First-principles data

- Sc8Se3S4 [C2/m]: r2SCAN cell volume V 591.0 Å³, number of formula units Z 2
- NbMnFe2Sn8 [P422]: r2SCAN+rVV10 volume of the unit cell (12 atoms) 244.2 Å³
- Al2SeS [P-6m2]: PBE+D3 volume of the unit cell 188.1 Å³, number of atoms in the cell 8
- HfScMn4Al8 [P4/mmm]: r2SCAN (remark: doubtful) unit cell volume 216.0 Å³, number of atoms in the cell 14
- Sn3Ge3Se3STe2 [Cm]: PBEsol cell volume (24 atoms) 607.7 Å³
- RbTaO2(OH)2 [P31m]: PBE0 conventional cell volume (24 atoms) 295.4 Å³
- KFeCl3 [C2/m]: SevenNet-0 (machine-learned potential) volume of the unit cell 573.8 Å³, number of formula units Z 4
- CaCd2 [Imma]: r2SCAN volume of the conventional unit cell (12 atoms) 313.2 Å³